Computed values

## HfTiTe4 (P2/m), pressure: 4.5 GPa
DFT (LDA) results
calculated band gap: 0.00 eV

## Pnma LaGaO3(001) on Ia-3 Dy2O3(110)
r²SCAN+rVV10 with HSE06 band edges results
remark: 4f levels left out
valence offset (film less substrate): -0.31 eV
conduction offset (film less substrate): -0.30 eV

## TiB (Pnma)
DFT (r2SCAN) results
bulk modulus: 216 GPa

## V5Si3 (P63/mcm), dilute Te impurity
DFT (r2SCAN) results
remark: it replaces Si; with a chemical potential of -0.92 eV for the replaced atom
heat of solution from its element: 1.40 eV